DFT results

GdWO4Cl (C2/m) by r²SCAN => ΔE_hull 0.0 meV atom⁻¹, crystal binding energy relative to isolated atoms 6.33 eV atom⁻¹, ρ_calc 5.83 g cm⁻³, E_form (SOC) -2.801 eV atom⁻¹
MgZr5N6 (C2/m), dilute Ba impurity by r²SCAN (remark: it replaces Mg; with a chemical potential of -1.76 eV for the replaced atom) => enthalpy of solution from the pure element 2.59 eV
Na2Zn2O3 (P21/c), valence-band holes by r²SCAN + spin-orbit coupling => largest ratio of power factor to scattering time at 300 K 8.6 ×10¹⁰ W/(m K² s), largest ratio of power factor to scattering time at 600 K 23 ×10¹⁰ W/(m K² s), largest ratio of power factor to scattering time at 900 K 33 ×10¹⁰ W/(m K² s)
BaYAuS3 (Cmcm) by r²SCAN + spin-orbit coupling => VB spin splitting 0.00 meV, linear spin-splitting coefficient for holes 0.00 eV Å, conduction band spin-splitting energy 0.00 meV, SOC-induced spin-splitting parameter α (conduction band) 0.00 eV Å
V3Ir5 (Amm2) by MS2 (remark: doubtful: it includes the strain energy of another functional's geometry) => formation energy per atom -0.50 eV atom⁻¹
HfAuCu4 (F-43m), P = 2 GPa by GGA-PBEsol => lowest zone-centre optic mode frequency (negative when imaginary) 106.1 cm^-1
MgCuIn2 (P4mm) by r²SCAN => R(450 nm) 85 %, R(550 nm) 87 %, R(633 nm) 88 %, R(650 nm) 88 %
ordered Sn0.2Ge0.8Se (C2/m) by r²SCAN => length of lattice vector a 13.39 Å, length of lattice vector b 4.028 Å, c 9.902 Å, ρ_calc 5.745 g cm⁻³, mean nearest-neighbour distance 2.761 Å, interaxial angle β in the conventional cell 119.5 deg
BaLaAu2Zn2 (P-3m1) by r²SCAN => (ρλ)_max (worst transport axis) 35.9 ×10⁻¹⁶ Ω m²
ZrTaW (Imma) by r²SCAN => V/N 19.3 Å³ per atom
ZrRu5Ga4 (P4/mmm) by r²SCAN => density of states at the Fermi energy 0.64 per eV per atom
CaLaAuZn (F-43m) by PET-OMAD-S (machine-learned potential) => bulk modulus 57 GPa
inverse perovskite Er3InN by r²SCAN => bulk modulus 100 GPa
ordered Cd0.5Zn0.5Se (P-4m2), Ni replacing Zn by r²SCAN+rVV10 with HSE06 band edges => number of unpaired spins in charge state +1 3, number of unpaired spins in charge state 0 2, number of unpaired spins in charge state -1 1
TiFeRhAl (F-43m) by r²SCAN => one-dimensional rms displacement of Ti atoms at 0 K 0.038 Å, one-dimensional rms displacement of Fe atoms at 0 K 0.037 Å, one-dimensional rms displacement of Rh atoms at 0 K 0.031 Å, one-dimensional rms displacement of Al atoms at 0 K 0.046 Å
NbSeSI2 (P-1), two-dimensional (2D) nanosheet, 1-layer slab by r²SCAN+rVV10 => surface EA 3.78 eV
rhombohedral Al4C3 by r²SCAN => fixed-lattice dE_VBM/dT at 300 K 0.17 meV/K, ZPR_v at fixed lattice constants 128 meV, electron–phonon renormalisation of the valence band maximum at 300 K with fixed lattice parameters 155 meV
Re2S2TeSe (P-4m2), 2/2 SL by PET-MAD-S 1.6 (machine-learned potential) => formation energy per atom -0.54 eV atom⁻¹
Ho2HgO4 (C2/m), for T = 300 K by r²SCAN => κ_lat (a axis) 5.7 W/mK, phonon thermal conductivity along b 5.2 W/mK, lattice thermal conductivity along the c axis 5.3 W/mK
NaBi2US6 (R3) by r²SCAN+rVV10 => μ_0M_s 0.045 T
Cs4Hg3F10 (I4/mmm) by r²SCAN => V/N 20.5 Å³ per atom
GaZrF5 (P21/c) by r²SCAN => Fröhlich coupling constant α for electrons 9.94, valence-band Fröhlich constant 15.2, mean longitudinal optical phonon energy 44 meV
PrBC (P212121) by r²SCAN => 5d-projected local density of states at the Fermi level per eV per praseodymium atom 0.49, 2p-projected local density of states at the Fermi level per eV per boron atom 0.10, 2p-projected local density of states at the Fermi level per eV per carbon atom 0.11
Hf5Fe3 (P4/mmm) by r²SCAN => average Bader volume of Hf 17.1 Å^3, average Bader volume of Fe 18.0 Å^3